We ran LDA on Br8PbSnSr2 [#12] and found that its unit-cell volume (24 atoms) is 759.4 Å³ and its volume per atom is 31.64 Å³.
When O9Sm4Sr3 [#146] is calculated with r²SCANh, the unit-cell volume (hexagonal axes) is 821.3 Å³, the number of formula units Z is 3 and the volume per atom is 17.11 Å³.